First-principles data

Within SCAN+rVV10, O₃PtSr (space group Cmcm) is found to have a unit cell volume of 246.6 Å³, a number of formula units Z of 4 and a volume per atom of 12.33 Å³.

Within GGA-PBEsol, F₄InK₃ (space group R3m) is found to have a cell volume (hexagonal axes, 24 atoms) of 466.9 Å³ and a volume per atom of 19.45 Å³.

rutile NiF2 (space group P42/mnm) was studied in rev-vdW-DF2, where its volume of the unit cell (6 atoms) equals 67.26 Å³.

Within WC, CdNa₃ (space group Fm3̄m) is found to have a conventional cell volume (Z = 4) of 460.0 Å³.

IrO₅Y (space group C2/c) was studied in r²SCAN, where its unit cell volume equals 388.4 Å³, its number of formula units Z equals 4 and its volume per atom equals 13.87 Å³.

Within GGA-PBE, Au₅KRb₄ (space group I4/m) is found to have a unit cell volume of 883.6 Å³, a number of formula units Z of 2 and a volume per atom of 44.18 Å³.

germanium carbide (GeC) (space group Pmma) was studied in r²SCAN, where its unit cell volume (8 atoms) equals 97.99 Å³.

O₄S₃SeTe₄ (space group Cm) was studied in MACE-MPA-0+D3(BJ) (machine-learned potential), where its unit cell volume equals 485.9 Å³, its number of atoms in the cell equals 24 and its volume per atom equals 20.25 Å³.

HgSe₂Ta₄ (space group I4/mmm) was studied in r2SCAN+rVV10, where its volume of the conventional unit cell equals 282.2 Å³ and its number of formula units Z equals 2.

Ca₂Os₃Re (space group P6₃/mmc) was studied in r²SCAN, where its volume of the conventional unit cell equals 214.3 Å³, its number of formula units Z equals 2 and its volume per atom equals 17.86 Å³.

Within PET-MAD-S 1.6 (machine-learned potential), ordered Mg₀.₈Cd₀.₂Se (space group R3m) is found to have a unit cell volume (hexagonal axes, 30 atoms) of 806.0 Å³.

Ga₂MnPt₃ (space group P3̄m1) was studied in SevenNet-0 (machine-learned potential) (remark: not the ground state), where its conventional cell volume (6 atoms) equals 91.58 Å³.

Within r²SCAN, Y2ON (space group I41/amd) is found to have a cell volume V (Z = 4) of 227.0 Å³.

Li2CdZnF6 (space group R3) was studied in GGA-PBEsol, where its unit cell volume (hexagonal axes) equals 333.3 Å³ and its number of atoms in the cell equals 30.

Within B3LYP, double perovskite lanthanum magnesium titanate is found to have a cell volume (Z = 2) of 250.6 Å³.

CaO₉Pb₂Zr₃ (space group Amm2) was studied in GGA-PBE, where its volume of the unit cell equals 447.8 Å³ and its number of atoms in the cell equals 30.

low cristobalite (silicon(IV) oxide) was studied in PET-OMat-S+D3(BJ) (machine-learned potential), where its volume of the conventional unit cell equals 166.7 Å³ and its number of formula units Z equals 4.

TiW₃ (space group R3̄m) was studied in EAM (force field), where its unit cell volume (hexagonal axes, Z = 3) equals 195.1 Å³ and its volume per atom equals 16.26 Å³.

MgSe₃Zn₂ (space group Pmm2) was studied in SevenNet-0 (machine-learned potential), where its volume of the conventional unit cell (Z = 2) equals 297.0 Å³.

Rb₂Se₄Sn₂Sr (space group C2/m) was studied in MACE-MPA-0 (machine-learned potential), where its volume of the unit cell (18 atoms) equals 617.6 Å³.

Within Stillinger-Weber (force field), cadmium monosulfide (CdS) (space group R3m) is found to have a unit cell volume (hexagonal axes) of 446.9 Å³, a number of formula units Z of 9 and a volume per atom of 24.83 Å³.

NiAs-type PbPt was studied in r²SCAN, where its conventional cell volume equals 89.28 Å³, its number of formula units Z equals 2 and its volume per atom equals 22.32 Å³.

Al₂Co₂TiW (space group Imm2) was studied in EAM (force field) (remark: doubtful: it relaxed to a cell whose proportions differ from the given one's by over 8%), where its unit cell volume equals 176.1 Å³ and its number of formula units Z equals 2.

Within AM05, CrV₃ (space group P4/nmm) is found to have a unit cell volume of 100.1 Å³ and a number of atoms in the cell of 8.